ScAgGa in P-6m2
functional: optB88-vdW
unit cell volume (3 atoms): 55.56 Å³
volume per atom: 18.52 Å³

SnSi₂C₃ in P3m1, #156
functional: PET-OMAD-S (machine-learned potential)
unit cell volume: 74.72 Å³
number of formula units Z: 1
volume per atom: 12.45 Å³

AcInOS₂ in P4/nmm, #129
functional: HSE06 hybrid DFT
unit cell volume: 222.7 Å³
number of formula units Z: 2

TiCoAl₅ in P4/mmm, #123
functional: DFT (PBEsol)
unit cell volume: 104.9 Å³
number of atoms in the cell: 7

In₂SbAsS₆Se₂ in P1, #1
functional: PET-MAD-S 1.6 (machine-learned potential)
unit cell volume: 343.7 Å³
number of formula units Z: 1
volume per atom: 28.64 Å³

BaAlBO₃F₂ in P6̄2c, #190
functional: r2SCAN meta-GGA
unit cell volume (16 atoms): 193.4 Å³

Zr₄HfWPd₂Si₈ in Cm, #8
functional: r2SCAN meta-GGA
unit cell volume: 522.0 Å³
number of atoms in the cell: 32
volume per atom: 16.31 Å³

TiAlRu₂ in C2/m, #12
functional: HISS
unit cell volume (Z = 2): 108.1 Å³